r2SCAN+rVV10 run on film of orthorhombic ScAlN2(010) on cubic Ir(100) (remark: this method missed its lab check) finished: out-of-plane static permittivity of the film's bulk crystal = 9.84, bulk-crystal electronic permittivity of the film material in the film's out-of-plane direction = 5.24
r2SCAN+rVV10 run on film of tetragonal HfSiO4(101) on cubic Nb(110) (remark: this method missed its lab check) finished: out-of-plane static permittivity of the film's bulk crystal = 11.4, bulk-crystal electronic permittivity of the film material in the film's out-of-plane direction = 3.77
r2SCAN+rVV10 run on film of SiO2(100) (I-42d) on 1L-MoSe2 (remark: this method missed its lab check) finished: out-of-plane static permittivity of the film's bulk crystal = 3.75, bulk-crystal electronic permittivity of the film material in the film's out-of-plane direction = 2.20